Crystal, Space group, System, Method, Energy change on fluorine adsorption using the HSE06 hybrid functional with Grimme's D4 dispersion [eV]
GaAlO3, P21/m, (100) surface, the study of adsorption in HSE06+D4 (starting from r²SCAN's structures), 2.84